Simulation summary

compound; space group; functional; remark; result
copper cadmium tin sulfide Cu2CdSn3S8; #166; r2SCAN meta-GGA; -; "unit cell volume (hexagonal axes) 919.8 Å³; number of formula units Z 3; volume per atom 21.90 Å³"
Cd4Sn3Pb; I-42m; RPBE; -; "unit cell volume 463.3 Å³; number of atoms in the cell 16"
NaAlSiSe4; #82; PET-OMat-S (machine-learned potential); -; "unit cell volume 383.0 Å³; number of formula units Z 2"
silver bismuth vanadium oxide AgBi2VO6; #146; r2SCAN meta-GGA; -; "unit cell volume (hexagonal axes) 419.1 Å³; number of formula units Z 3"
Ga4BNP4; #8; PET-MAD-S 1.6 (machine-learned potential); -; "unit cell volume 327.5 Å³; number of atoms in the cell 20"
intermetallic ZrTiV3Ir; #160; DFT (PBEsol); -; "unit cell volume (hexagonal axes) 276.1 Å³; number of atoms in the cell 18"
calcium cobalt nickel germanide CaCoNiGe2; #119; r2SCAN meta-GGA; -; "unit cell volume 163.1 Å³; number of atoms in the cell 10"
intermetallic SrZrAg2; #123; PET-OMat-S (machine-learned potential); -; "unit cell volume 98.90 Å³; number of formula units Z 1; volume per atom 24.72 Å³"
intermetallic ZrRe53; #187; DFT (PBEsol); -; unit cell volume (54 atoms) 792.2 Å³
V2Cl5F; #43; r²SCAN+U; -; unit cell volume (64 atoms) 1473 Å³
intermetallic Ru3Rh; #166; DFT (PBE); -; unit cell volume (hexagonal axes, 12 atoms) 166.5 Å³
intermetallic MgLaY; #107; DFT (PBEsol); -; "unit cell volume 179.9 Å³; number of atoms in the cell 6"
wurtzite BeO; -; HSE06 hybrid DFT; -; unit cell volume (4 atoms) 27.24 Å³
silver gold scandium oxide AgAu2Sc3O6; #12; r2SCAN meta-GGA; -; unit cell volume (24 atoms) 331.0 Å³
CsCdCl2Br; #123; DFT (PBEsol); -; unit cell volume (5 atoms) 148.7 Å³
Zr3ZnP; Cmcm; PET-MAD-S 1.6 (machine-learned potential); doubtful: it relaxed to a cell whose proportions differ from the given one's by over 8%; "unit cell volume 400.7 Å³; number of formula units Z 4"